Simulation summary

Ir2Rh3La2B4 (Fmmm) by r2SCAN => La-5d N(EF) per eV per La atom 0.49, La-4f N(EF) per eV per La atom 0.079, Rh-4d N(EF) per eV per Rh atom 0.28, Ir-5d N(EF) per eV per Ir atom 0.20, B-2p N(EF) per eV per B atom 0.13